B4 Cr2 W1 (Immm)
functional: DFT (r2SCAN)
average Bader volume of W: 11.6 Å3
average Bader volume of Cr: 9.0 Å3
average Bader volume of B: 7.9 Å3

Al1 B2 Mn1 O8 Pb2 (P2₁/c)
functional: r2SCAN+U
effective mass mn* for electrons 5° away from the c axis: 0.98 m_0
electron m* (∥ b): 1.7 m_0
effective mass of conduction electrons along a direction inclined 5° to the reciprocal lattice vector a*: 4.2 m_0

Cu2 La3 Si3 (Cmcm)
functional: DFT (r2SCAN)
absorptive part of the interband relative permittivity at 0.5 eV: 46
absorptive part of the interband relative permittivity at 0.75 eV: 31
absorptive part of the interband relative permittivity at 1 eV: 20
absorptive part of the interband relative permittivity at 1.25 eV: 20
absorptive part of the interband relative permittivity at 1.5 eV: 20
absorptive part of the interband relative permittivity at 2 eV: 17

F1 La1 Mo1 O4 (C2/m)
functional: DFT (r2SCAN)
average Bader volume of La: 18.1 Å3
average Bader volume of Mo: 11.4 Å3
average Bader volume of O: 18.1 Å3
average Bader volume of F: 17.7 Å3

Ba1 Cu2 N4 Sr4 (P4/ncc)
functional: DFT (r2SCAN)
volume per atom: 21.9 Å³ per atom

Cs1 O4 Os1 Rb1 (I4̄)
functional: hybrid DFT (HSE06)
θD from elastic constants: 102.3 K

MoAu2 (Fd-3m)
functional: EAM (force field)
remark: doubtful: the cell is unstable against strain in DFT
incompressibility: 243 GPa

ordered Cd₀.₈Zn₀.₂Se (R3m)
functional: r2SCAN+rVV10
hydrostatic pressure coefficient of the energy gap: 36.8 meV/GPa
calculated V(dE_g/dV): -2.05 eV
calculated logarithmic volume derivative of the minimum direct bandgap: -2.05 eV
inverse volume compressibility: 55.7 GPa